Crystal & Symmetry & Case & Functional & Result & measured \\
\hline
SrZrN2 & P4/nmm & - & r²SCAN & density 5.05 g/cm³; energy above competing phases -88 meV/atom; cohesive energy 5.83 eV/atom & - \\
orthorhombic URuB4 & Cmmm & - & r²SCAN & density 10.37 g/cm³; energy above competing phases -49 meV/atom; cohesive energy 6.67 eV/atom; states at Fermi level 0.51 per eV per atom & - \\
tetragonal Co4H & I4/mmm & - & r²SCAN & density 8.69 g/cm³; energy above competing phases 83 meV/atom; cohesive energy 4.17 eV/atom; states at Fermi level 0.74 per eV per atom & - \\
RhCuZn2 & Fm-3m & - & r²SCAN & density 9.56 g/cm³; cohesive energy 3.38 eV/atom; states at Fermi level 0.39 per eV per atom & - \\
tetragonal Zr6Ta3Mo2C9 & I4/mmm & - & r²SCAN & density 8.89 g/cm³; energy above competing phases 117 meV/atom; cohesive energy 7.61 eV/atom; states at Fermi level 0.21 per eV per atom & - \\
orthorhombic GdSeBr & Pmmn & - & r2SCAN+rVV10 & density 5.59 g/cm³; energy above competing phases 19 meV/atom; cohesive energy 4.95 eV/atom & - \\
NaLiSi2O5 & Pc & - & r²SCAN & density 2.55 g/cm³; cohesive energy 5.68 eV/atom & - \\
tetragonal K4NaAlO4 & I-4 & - & r²SCAN & density 2.59 g/cm³; cohesive energy 3.79 eV/atom & - \\
trigonal CaCO3 & P3221 & - & r²SCAN & density 2.81 g/cm³; cohesive energy 6.07 eV/atom & CaCO3 (R-3c): cohesive energy 2849.3 kJ/mol (298.15 K, enthalpy of atomisation at 298 K); CaCO3 (trigonal (marble), R-3c): density 2.71 g/cm³ \\
rhombohedral K7Nb6SbO21 & R-3m & - & r²SCAN & density 4.81 g/cm³; energy above competing phases 9 meV/atom; cohesive energy 5.68 eV/atom & - \\
orthorhombic Cs2Rh3Te4 & Fmmm & - & GGA-PBE & density 5.85 g/cm³; energy above competing phases 83 meV/atom; cohesive energy 3.62 eV/atom; states at Fermi level 0.35 per eV per atom & - \\
tetragonal Ce2MgGe2 & P4/mbm & - & r²SCAN & density 6.00 g/cm³; energy above competing phases -27 meV/atom; cohesive energy 4.27 eV/atom; states at Fermi level 0.48 per eV per atom & - \\
monoclinic Al2TaO5F & C2/m & - & r2SCAN+D4 & density 5.20 g/cm³ & - \\
c-BN & - & +2% biaxial strain in the (110) plane & GGA-PBEsol & density 3.388 g/cm³; mean distance to the nearest neighbour 1.569 Å; shortest distance from B to its first shell of neighbours 1.569 Å; longest distance from B to its first shell of neighbours 1.593 Å; strain normal to the (110) plane -0.416 % & unstrained BN (cubic, F-43m): density 3.48 g/cm³ (theoretical full density) \\
cubic HfIrGe & F-43m & - & GGA-PBE & density 12.58 g/cm³; energy above competing phases 123 meV/atom; cohesive energy 6.52 eV/atom; states at Fermi level 1.31 per eV per atom & - \\
rhombohedral Ag3Tl3P2 & R-3m & - & r2SCAN+rVV10 & density 8.73 g/cm³; cohesive energy 2.87 eV/atom; states at Fermi level 0.065 per eV per atom & - \\
tetragonal Ba3Sc4O9 & I4/mmm & - & r²SCAN & density 4.99 g/cm³; energy above competing phases 35 meV/atom; cohesive energy 6.47 eV/atom & - \\
hexagonal Li2BeGe & P63/mmc & - & r²SCAN & density 2.79 g/cm³; energy above competing phases -15 meV/atom; cohesive energy 3.01 eV/atom; states at Fermi level 0.08 per eV per atom & - \\
orthorhombic RhSn & Pnma & - & GGA-PBEsol & density 10.04 g/cm³; states at Fermi level 0.45 per eV per atom & - \\
tetragonal PtGe2O6 & P42/mnm & - & r2SCAN+rVV10 & density 8.23 g/cm³; energy above competing phases 3 meV/atom; cohesive energy 4.97 eV/atom & - \\
NaAg2F6 & P1 & - & r²SCAN & density 4.22 g/cm³; energy above competing phases 78 meV/atom; cohesive energy 2.97 eV/atom; states at Fermi level 0.29 per eV per atom & - \\
SrSiH6 & R-3 & - & r2SCAN+rVV10 & density 2.68 g/cm³; energy above competing phases -37 meV/atom; cohesive energy 2.89 eV/atom & - \\
orthorhombic RbAs & P212121 & - & r2SCAN+rVV10 & density 3.94 g/cm³; energy above competing phases -22 meV/atom; cohesive energy 2.52 eV/atom & - \\
C15 ZrNi2 & - & - & r²SCAN & density 8.39 g/cm³; energy above competing phases 57 meV/atom; cohesive energy 5.39 eV/atom; states at Fermi level 0.97 per eV per atom & - \\